First-principles data

In2B3P5 (space group Imm2); LDA (remark: doubtful: it includes the strain energy of another functional's geometry); E_form: -0.08 eV/atom
strontium indium aluminum oxide Sr2InAlO5 (space group P21/c); r²SCAN; E_form: -2.82 eV/atom
tantalum nickel ruthenium boride Ta2NiRu5B2 (space group P4/mbm); r²SCAN; E_form: -0.43 eV/atom
Lu3Bi2SbO6 (space group C2/m); r²SCAN; E_form: -2.55 eV/atom
GeMoSe4 (space group P-3m1); vdW-DF-cx; E_form: -0.37 eV/atom
ordered Ba0.25Ca0.75Te (space group Pm-3m); PBEsol+D3; E_form: -1.70 eV/atom
Ba3Ir2O7 (space group I4/mmm); r²SCAN; E_form: -1.97 eV/atom
KLiZnSe2 (space group I-4m2); r²SCAN; E_form: -1.25 eV/atom
intermetallic LiBi2 (space group Pnnm); r²SCAN; E_form: -0.14 eV/atom
intermetallic Pd4PtIn5 (space group P4/mmm); r²SCAN; E_form: -0.55 eV/atom
C10H16Cl6 (space group C2/c); r2SCAN+rVV10; E_form: -0.27 eV/atom
SrCuScTe3 (space group Cmcm); r2SCAN+rVV10; E_form: -1.31 eV/atom
double perovskite Ba2O6UZn; HSEsol; E_form: -2.97 eV/atom
intermetallic MnCo2Al4 (space group R-3m); r²SCAN; E_form: -0.43 eV/atom
intermetallic Cs2NaAlBi2 (space group Ibam); r²SCAN; E_form: -0.53 eV/atom
Zr4AuGe (space group I422); PET-OMAD-S (machine-learned potential); E_form: -0.56 eV/atom
silver scandium protactinium sulfide AgScPaS4 (space group Imma); r²SCAN; E_form: -1.63 eV/atom
calcium bismuth phosphide Ca3BiP (space group Pmmn); r2SCAN+rVV10; E_form: -1.21 eV/atom
La6P4SeS (space group C2/m); BEEF-vdW; E_form: -1.83 eV/atom
strontium bismuth oxide Sr4Bi2O (space group I4/mmm); MACE-MPA-0 (machine-learned potential); E_form: -1.52 eV/atom
intermetallic Fe3Co6Ni2Pd4 (space group Cm), ordered, space group Cm, 67% unlike pairs; GGA-PBEsol; E_form: 0.09 eV/atom
C14H10N4 (space group P-1); r2SCAN+rVV10; E_form: 0.11 eV/atom
B6Co4O13 (space group I-43m); r2SCAN+U; E_form: -2.24 eV/atom
I2O5Sb4 (space group P21/c); r2SCAN+D4; E_form: -1.19 eV/atom
actinium tin nitride Ac3SnN (space group Pm-3m); r2SCAN+rVV10; E_form: -0.97 eV/atom
yttrium gallium arsenide YGa6As7 (space group R3m); PET-OMat-S+D3(BJ) (machine-learned potential); E_form: -0.34 eV/atom
V4Pt (space group C2/m); r²SCAN; E_form: -0.30 eV/atom
yttrium zirconium telluride Y2ZrTe4 (space group C2/m); r2SCAN+rVV10; E_form: -1.43 eV/atom
samarium nickel hydride SmNiH4 (space group Cmcm); r²SCAN; E_form: -0.55 eV/atom
CsRb2AlSb2 (space group Ibam); r2SCAN+rVV10; E_form: -0.55 eV/atom
chromium manganese silicide CrMnSi4 (space group Cmmm); r²SCAN; E_form: -0.20 eV/atom
Tl3AsSe3 (space group R3m); HSE; E_form: -0.35 eV/atom